First-principles data

Crystal & Space group & Theory & Result \\
\hline
CsAgF$_{3}$ & I4/mmm & hybrid DFT (HSE06) & size of the largest magnetic moment inside any silver atomic sphere 0.59 Bohr magnetons; size of the largest magnetic moment inside any fluorine atomic sphere 0.11 Bohr magnetons \\
KNa2RuCl6 & R3 & hybrid DFT (HSE06) & size of the largest magnetic moment inside any ruthenium atomic sphere 0.77 Bohr magnetons \\